Calculated properties

| Formula | Symmetry | Method | Result |
|---|---|---|---|
| Sc12AgAl3 | P4/mmm | r2SCAN meta-GGA | energy above the convex hull 56 meV/atom; cohesion energy 4.08 eV atom⁻¹; total density of states (TDOS) at E_F 0.91 per eV per atom; Sommerfeld parameter γ from the bare DOS at E_F 34.2 mJ/(mol K²); mass density 3.45 g cm⁻³ |
| SrMoMnP2 | #119 | r2SCAN meta-GGA | energy above the convex hull 78 meV/atom; cohesion energy 4.32 eV atom⁻¹; total density of states (TDOS) at E_F 0.49 per eV per atom; Sommerfeld parameter γ from the bare DOS at E_F 5.75 mJ/(mol K²); mass density 5.18 g cm⁻³ |
| Ca2GaGe3 | #69 | r2SCAN meta-GGA | energy above the convex hull 115 meV/atom; cohesion energy 3.58 eV atom⁻¹; total density of states (TDOS) at E_F 0.35 per eV per atom; Sommerfeld parameter γ from the bare DOS at E_F 4.92 mJ/(mol K²); mass density 4.45 g cm⁻³ |
| Ba2PdCuN | P4/mmm | r2SCAN meta-GGA | energy above the convex hull 88 meV/atom; cohesion energy 3.81 eV atom⁻¹; total density of states (TDOS) at E_F 0.18 per eV per atom; Sommerfeld parameter γ from the bare DOS at E_F 2.10 mJ/(mol K²); mass density 6.46 g cm⁻³ |
| SrAu4 | #12 | r2SCAN meta-GGA | energy above the convex hull 57 meV/atom; cohesion energy 3.58 eV atom⁻¹; total density of states (TDOS) at E_F 0.29 per eV per atom; Sommerfeld parameter γ from the bare DOS at E_F 3.45 mJ/(mol K²); mass density 13.07 g cm⁻³; formation energy with SOC -0.475 eV atom⁻¹ |
| La2Mg3Rh2 | C2/m | r2SCAN meta-GGA | energy above the convex hull 25 meV/atom; cohesion energy 3.93 eV atom⁻¹; total density of states (TDOS) at E_F 0.49 per eV per atom; Sommerfeld parameter γ from the bare DOS at E_F 8.12 mJ/(mol K²); mass density 5.76 g cm⁻³ |
| LaScZn10 | #47 | r2SCAN meta-GGA | energy above the convex hull 38 meV/atom; cohesion energy 2.18 eV atom⁻¹; total density of states (TDOS) at E_F 0.33 per eV per atom; Sommerfeld parameter γ from the bare DOS at E_F 9.2 mJ/(mol K²); mass density 6.93 g cm⁻³ |
| Ca2MnCu3Ge4 | #115 | r2SCAN meta-GGA | energy above the convex hull 39 meV/atom; cohesion energy 3.86 eV atom⁻¹; total density of states (TDOS) at E_F 0.33 per eV per atom; Sommerfeld parameter γ from the bare DOS at E_F 7.8 mJ/(mol K²); mass density 5.81 g cm⁻³ |